Simulation summary

Within PET-OMat-S (machine-learned potential), AgCd2SbSe4 (space group Cm) is found to have a volume of the unit cell of 478.0 Å³, a number of formula units Z of 2 and a volume per atom of 29.87 Å³.
Within PET-OMat-S (machine-learned potential), MgPt5P (space group P4/mmm) is found to have a volume of the unit cell of 108.9 Å³, a number of formula units Z of 1 and a volume per atom of 15.56 Å³.
Li2SrPbO4 (space group I-42m) was studied in rev-vdW-DF2, where its volume of the unit cell (16 atoms) equals 213.0 Å³.
NaO (space group C2/m) was studied in PET-OMat-S+D3(BJ) (machine-learned potential), where its volume of the unit cell (8 atoms) equals 108.5 Å³ and its volume per atom equals 13.56 Å³.
Within r²SCAN+D3(BJ)+SOC, Hf2IrAg (space group P4/mmm) is found to have a volume of the unit cell of 72.00 Å³ and a number of atoms in the cell of 4.
Within DFT-r2SCAN, ScHf4C6 (space group I4/mmm) is found to have a volume of the unit cell (Z = 2) of 272.6 Å³.
Within PBE+D3(BJ), GaB3N3P (space group Cm) is found to have a volume of the unit cell (Z = 2) of 182.6 Å³.
Within DFT (LDA), CuZnO2 (space group P3m1) is found to have a volume of the unit cell of 44.04 Å³ and a number of atoms in the cell of 4.